crystal & symmetry & theory & remark & result \\
\hline
Li$_{2}$Tl$_{2}$STe$_{3}$ & C2 & rev-vdW-DF2 & - & conventional cell volume 507.5 Å³; number of formula units Z 2 \\
PtAu & R$\bar{3}$m & DFT-r2SCAN & - & unit cell volume (hexagonal axes, 6 atoms) 97.78 Å³ \\
Li$_{2}$TaNbO$_{6}$ & Pmm2 & DFT-PBE & - & unit-cell volume 127.4 Å³; number of formula units Z 1 \\
Sc$_{2}$PbS$_{4}$ & Pnma & DFT-PBE & - & unit-cell volume (Z = 4) 613.4 Å³ \\
molybdenum monophosphide & P$\bar{6}$m2 & PET-MAD-S 1.6 (machine-learned potential) & - & volume of the unit cell 28.85 Å³; number of formula units Z 1 \\
Be$_{2}$Ge$_{2}$PBi$_{3}$ & C2 & r2SCAN+D3(BJ) & - & conventional cell volume (16 atoms) 393.4 Å³ \\
Ti$_{2}$V$_{2}$Mn & Fmmm & DFT-PBEsol & - & unit cell volume 272.0 Å³; number of formula units Z 4 \\
Cr2SeS3 & P3m1 & r2SCAN+rVV10 & - & cell volume V (6 atoms) 106.9 Å³ \\
CaZn2CoTe4 & Pnma & DFT-r2SCAN & - & volume of the unit cell 960.0 Å³; number of atoms in the cell 32 \\
cubic Laves phase TiCo$_{2}$ & - & DFT-PBEsol & - & unit-cell volume (24 atoms) 282.7 Å³; volume per atom 11.78 Å³ \\
B3 aluminum monophosphide & - & SevenNet-l3i5+D3(BJ) (machine-learned potential) & - & volume of the conventional unit cell (Z = 4) 161.6 Å³ \\
FeSe & Fm-3m & rev-vdW-DF2 & not the ground state & cell volume 130.9 Å³; number of formula units Z 4 \\